When PbCl2 (Fm-3m, #225) is calculated with PET-OMAD-S (machine-learned potential), the volume of the conventional unit cell is 332.1 Å³, the number of formula units Z is 4 and the volume per atom is 27.68 Å³.
We ran r²SCAN on CrTiNbSe4 (Cm, #8) and found that its unit-cell volume (14 atoms) is 285.7 Å³ and its volume per atom is 20.41 Å³.
When In4NAs3 (Pmm2, #25) is calculated with PET-OMat-S (machine-learned potential), the unit-cell volume is 204.8 Å³ and the number of atoms in the cell is 8.
When TaMoCN (P-6m2, #187) is calculated with PET-OMAD-S (machine-learned potential), the unit cell volume is 48.40 Å³, the number of atoms in the cell is 4 and the volume per atom is 12.10 Å³.